First-principles data

Crystal, Space group, Theory, Result
Y₃Sc₃OsTe₂, P6̄2m, r2SCAN, D_calc 6.34 g/cc; energy above the convex hull of competing phases -11 meV/atom; cohesion energy 4.99 eV atom⁻¹; total DOS at the Fermi energy 0.97 per eV per atom
TaW, P4/nmm, PBEsol, D_calc 18.30 g/cc; average nearest-neighbor distance ⟨dNN⟩ 2.758 Å; a-axis lattice constant 3.192 Å; cell length c 6.499 Å; average distance from the W site to its 8 nearest neighbors 2.758 Å
"TiC/2.1 nm HfO₂/0.5 nm SiO₂ (O-plane vacancies: 3, contact-plane vacancies: 4, 2nd plane: 2 O)", -, PBEsol, work of separation (WoS) 9.42 J/m2
LiBaBiTe, P4/nmm, r2SCAN+rVV10, "spectral width of the transparent region above the lowest plasmon frequency 0.00 eV; photon-energy span of the hyperbolic band 1.60 eV; C* 23; lightness L* 50; CIE a* 22; b* color value (+ yellow, − blue) -8"